formula & symmetry & case & functional & result \\
\hline
monoclinic SnCl3 & C2/m, #12 & - & r2SCAN+D3(BJ) & lowest optical phonon at the zone centre (negative if imaginary) 29.72 cm⁻¹ \\
trigonal AlGa3P4 & P3m1, #156 & shear strain of +3.6% between the [0001] and [1-100] directions & GFN1-xTB (tight binding) & lowest optical phonon at the zone centre (negative if imaginary) 58.06 cm⁻¹ \\
TiRh3 & Pm-3m & -3% uniaxial strain along [111] & r2SCAN meta-GGA & lowest optical phonon at the zone centre (negative if imaginary) 161.2 cm⁻¹ \\
K2AlInTe4 & I-42m & - & DFT (PBEsol) & lowest optical phonon at the zone centre (negative if imaginary) 51.88 cm⁻¹; mean electronic relative permittivity 7.362; long-wavelength refractive index (mean over directions) 2.713 \\
orthorhombic Hf2TiSiO8 & Cmm2, #35 & biaxially strained by -3% in the (001) plane & DFT (PBEsol) & lowest optical phonon at the zone centre (negative if imaginary) -94.26 cm⁻¹; mean electronic relative permittivity 5.278; long-wavelength refractive index (mean over directions) 2.297 \\
orthorhombic PdNi2AgSn2 & Cmmm, #65 & - & HSE06 hybrid DFT & lowest optical phonon at the zone centre (negative if imaginary) 22.21 cm⁻¹ \\
tetragonal Ca2Ag2SeTeF2 & P4mm, #99 & in the Sr2Ag2SeTeF2 lattice & r2SCAN meta-GGA & lowest optical phonon at the zone centre (negative if imaginary) 32.83 cm⁻¹ \\
LuNi2Si2 & I4/mmm & +1% uniaxial strain along [100] & PET-OMat-S (machine-learned potential) & lowest optical phonon at the zone centre (negative if imaginary) 132.7 cm⁻¹ \\